Computed values

r2SCAN+U gives trigonal As1 Co1 Ni1 O6 (P-31c) a Drude plasma frequency of 1.50 eV, a root mean square (RMS) electron velocity on the Fermi surface of 1.44 ×10⁵ m/s, a λ × ρ_0 of 33.2 ×10⁻¹⁶ Ω m², an ω_p,min of 1.28 eV, a largest intraband plasma frequency of 1.86 eV and an electrical resistivity times electron mean free path (ρ·λ) for transport along the best axis of 23.7 ×10⁻¹⁶ Ω m².